{"formula": "Zr2MoAl", "sg": "P4/mmm", "xc": "r²SCAN", "E_hull [meV/atom]": 44, "cohesive energy [eV per atom]": 5.46, "density of states at the Fermi level [per eV per atom]": 0.57, "band-structure Sommerfeld coefficient γ_band [mJ/(mol K²)]": 5.40, "density [g/cm^3]": 6.64}
{"formula": "Y3Mg3IrCuAg", "sg": "P-6", "xc": "r²SCAN", "E_hull [meV/atom]": 0.0, "cohesive energy [eV per atom]": 3.92, "density of states at the Fermi level [per eV per atom]": 0.90, "band-structure Sommerfeld coefficient γ_band [mJ/(mol K²)]": 18.99, "density [g/cm^3]": 5.93, "formation energy with SOC [eV per atom]": -0.426}
{"formula": "BaMoSe3", "sg": "P6_3/mmc", "case": "at 4 gigapascals", "xc": "PBEsol+DMFT", "Sommerfeld coefficient [mJ/(mol K²)]": 53.95}
{"formula": "HfFe5B2", "sg": "Immm", "xc": "r²SCAN", "E_hull [meV/atom]": 111, "cohesive energy [eV per atom]": 5.55, "density of states at the Fermi level [per eV per atom]": 0.31, "band-structure Sommerfeld coefficient γ_band [mJ/(mol K²)]": 5.84, "density [g/cm^3]": 9.01, "formation energy with SOC [eV per atom]": -0.290}
{"formula": "Sr2CoCu", "sg": "R3m", "xc": "PBEsol+DMFT", "Sommerfeld coefficient [mJ/(mol K²)]": 12.500}
{"formula": "CdTe2", "sg": "Pa-3", "case": "element: Te", "xc": "r²SCAN+rVV10, harmonic, at constant volume", "constant-volume heat capacity at 298 K (r2SCAN, harmonic approximation) [J/(mol K)]": 73.5}
{"formula": "LiYRuH6", "sg": "F-43m", "case": "element: Li", "xc": "a learned potential, harmonic, at constant volume, on a structure that the potential relaxed and DFT didn't", "lattice specific heat Cv at 298 K (harmonic phonons, ML potential) [J/(mol K)]": 107.1}
{"formula": "TiCoRhIn", "sg": "F-43m", "case": "double counting: fixed, bands: r2scan, kelvin: 600", "xc": "r²SCAN+DMFT at 600 K with a fixed double counting", "magnetic-ion share of the DMFT DOS at the gap edge where that share is smaller (0 if gapless or if a wide band sets the gap) [%]": 0.00, "electronic heat capacity coefficient by DMFT [mJ/(mol K²)]": 21.2}
{"formula": "HfNb2WC3", "sg": "R3m", "case": "at 1.5 GPa", "xc": "PBEsol+DMFT", "Sommerfeld coefficient [mJ/(mol K²)]": 8.169}
{"formula": "Sc8CO3N4", "sg": "R-3m", "xc": "r²SCAN", "E_hull [meV/atom]": 7, "cohesive energy [eV per atom]": 6.71, "density of states at the Fermi level [per eV per atom]": 0.17, "band-structure Sommerfeld coefficient γ_band [mJ/(mol K²)]": 6.6, "density [g/cm^3]": 4.34}
{"formula": "ZrTiTe3", "sg": "Cmc2_1", "xc": "r²SCAN+rVV10", "E_hull [meV/atom]": 90, "cohesive energy [eV per atom]": 4.58, "density of states at the Fermi level [per eV per atom]": 0.19, "band-structure Sommerfeld coefficient γ_band [mJ/(mol K²)]": 2.20, "density [g/cm^3]": 6.14, "formation energy with SOC [eV per atom]": -0.893}
{"formula": "CsCN5", "sg": "P21/c", "xc": "r²SCAN", "heat capacity at constant volume (50 K) [J/(mol K)]": 39.2, "heat capacity at constant volume (100 K) [J/(mol K)]": 59.5, "heat capacity at constant volume (200 K) [J/(mol K)]": 78.4, "heat capacity at constant volume (298 K) [J/(mol K)]": 95.2, "heat capacity at constant volume (600 K) [J/(mol K)]": 135.8, "heat capacity at constant volume (1000 K) [J/(mol K)]": 157.5}
{"formula": "Mn2GaC", "sg": "R-3m", "xc": "r²SCAN", "E_hull [meV/atom]": 28, "cohesive energy [eV per atom]": 4.37, "density of states at the Fermi level [per eV per atom]": 0.27, "band-structure Sommerfeld coefficient γ_band [mJ/(mol K²)]": 2.56, "density [g/cm^3]": 7.03, "observed": "Mn2GaC (P63/mmc): density 6.96 g/cm³ (theoretical density from lattice parameters)"}
{"formula": "Y2Fe4Si3Ge", "sg": "Amm2", "xc": "PBEsol+DMFT", "Sommerfeld coefficient [mJ/(mol K²)]": 26.86}
{"formula": "RhAg8", "sg": "I4/mmm", "xc": "r²SCAN", "E_hull [meV/atom]": 76, "cohesive energy [eV per atom]": 3.08, "density of states at the Fermi level [per eV per atom]": 0.35, "band-structure Sommerfeld coefficient γ_band [mJ/(mol K²)]": 7.47, "density [g/cm^3]": 10.59}
{"formula": "Er3NiGaS7", "sg": "P6_3", "xc": "r²SCAN", "heat capacity at constant volume (50 K) [J/(mol K)]": 74, "heat capacity at constant volume (100 K) [J/(mol K)]": 164, "heat capacity at constant volume (200 K) [J/(mol K)]": 247, "heat capacity at constant volume (298 K) [J/(mol K)]": 274, "heat capacity at constant volume (600 K) [J/(mol K)]": 293, "heat capacity at constant volume (1000 K) [J/(mol K)]": 296}
{"formula": "Hf5BN4", "sg": "I4/m", "xc": "r²SCAN", "E_hull [meV/atom]": 0.0, "cohesive energy [eV per atom]": 7.43, "density of states at the Fermi level [per eV per atom]": 0.23, "band-structure Sommerfeld coefficient γ_band [mJ/(mol K²)]": 5.4, "density [g/cm^3]": 13.23, "formation energy with SOC [eV per atom]": -1.713}
{"formula": "Sc4Pt3", "sg": "R-3m", "xc": "r²SCAN", "E_hull [meV/atom]": 4, "cohesive energy [eV per atom]": 5.94, "density of states at the Fermi level [per eV per atom]": 0.48, "band-structure Sommerfeld coefficient γ_band [mJ/(mol K²)]": 7.91, "density [g/cm^3]": 9.31, "formation energy with SOC [eV per atom]": -1.189}
{"formula": "Ti6CuSb2", "sg": "P-62m", "xc": "r²SCAN", "E_hull [meV/atom]": 22, "cohesive energy [eV per atom]": 4.52, "density of states at the Fermi level [per eV per atom]": 0.75, "band-structure Sommerfeld coefficient γ_band [mJ/(mol K²)]": 16.02, "density [g/cm^3]": 6.21, "formation energy with SOC [eV per atom]": -0.396}
{"formula": "melt-quenched amorphous Mg0.45Hf0.31Zr0.24O1.55", "xc": "r²SCAN+rVV10", "remark": "a learned potential made the glass", "vibrational entropy at 300 K [k_B per atom]": 2.23, "zero-point energy per atom [meV/atom]": 69.2}
{"formula": "chromium antimony triselenide (CrSbSe3)", "sg": "Pnma", "xc": "r²SCAN+rVV10", "vibrational contribution to the entropy at 50 K [J/(mol K)]": 24.0, "vibrational contribution to the entropy at 100 K [J/(mol K)]": 67.0, "vibrational contribution to the entropy at 200 K [J/(mol K)]": 136.0, "vibrational contribution to the entropy at 298 K [J/(mol K)]": 181.5, "vibrational contribution to the entropy at 600 K [J/(mol K)]": 266.5, "vibrational contribution to the entropy at 1000 K [J/(mol K)]": 329.5}
{"formula": "ScRuGa5", "sg": "P4/mmm", "xc": "r²SCAN", "E_hull [meV/atom]": 14, "cohesive energy [eV per atom]": 3.98, "density of states at the Fermi level [per eV per atom]": 0.33, "band-structure Sommerfeld coefficient γ_band [mJ/(mol K²)]": 5.53, "density [g/cm^3]": 6.96}
{"formula": "LaCoNiAs2", "sg": "F222", "xc": "PBEsol+DMFT", "Sommerfeld coefficient [mJ/(mol K²)]": 18.420}
{"formula": "V6C5", "sg": "P3_112", "xc": "r²SCAN", "E_hull [meV/atom]": 0.0, "cohesive energy [eV per atom]": 6.67, "density of states at the Fermi level [per eV per atom]": 0.51, "band-structure Sommerfeld coefficient γ_band [mJ/(mol K²)]": 13.3, "density [g/cm^3]": 5.69}
{"formula": "BaBi2O6", "sg": "P-31m", "xc": "r²SCAN, harmonic", "band-edge frequency ratio f_upper/f_lower of the first phononic bandgap calculated with r2SCAN (1 if no gap exists)": 1.29, "zero-point energy (r2SCAN) [meV/atom]": 56.6, "vib. entropy (298 K, r2SCAN) [J/(mol K)]": 225.0}
{"formula": "TiInAl2N4", "sg": "Pm", "xc": "PBEsol+DMFT", "Sommerfeld coefficient [mJ/(mol K²)]": 16.536}
{"formula": "MgCuSi", "sg": "P4/nmm", "xc": "r²SCAN", "E_hull [meV/atom]": 38, "cohesive energy [eV per atom]": 3.58, "density of states at the Fermi level [per eV per atom]": 0.28, "band-structure Sommerfeld coefficient γ_band [mJ/(mol K²)]": 1.98, "density [g/cm^3]": 4.10}
{"formula": "skutterudite TbRu4P12", "xc": "r²SCAN", "E_hull [meV/atom]": 42, "density of states at the Fermi level [per eV per atom]": 0.24, "band-structure Sommerfeld coefficient γ_band [mJ/(mol K²)]": 9.7, "density [g/cm^3]": 5.95}
{"formula": "HfAgGa", "sg": "P-6m2", "xc": "r²SCAN", "E_hull [meV/atom]": 139, "cohesive energy [eV per atom]": 4.29, "density of states at the Fermi level [per eV per atom]": 0.47, "band-structure Sommerfeld coefficient γ_band [mJ/(mol K²)]": 3.36, "density [g/cm^3]": 11.06, "formation energy with SOC [eV per atom]": -0.264}
{"formula": "La3Pd4Zn7", "sg": "C2/m", "xc": "r²SCAN", "E_hull [meV/atom]": 19, "cohesive energy [eV per atom]": 3.36, "density of states at the Fermi level [per eV per atom]": 0.52, "band-structure Sommerfeld coefficient γ_band [mJ/(mol K²)]": 17.2, "density [g/cm^3]": 8.06}
{"formula": "D019 MoCo3", "xc": "PBEsol+DMFT", "Sommerfeld coefficient [mJ/(mol K²)]": 17.736}
{"formula": "Ca2InSn2", "sg": "P4/mbm", "xc": "r²SCAN", "E_hull [meV/atom]": 54, "cohesive energy [eV per atom]": 3.21, "density of states at the Fermi level [per eV per atom]": 0.44, "band-structure Sommerfeld coefficient γ_band [mJ/(mol K²)]": 5.15, "density [g/cm^3]": 5.01, "formation energy with SOC [eV per atom]": -0.590}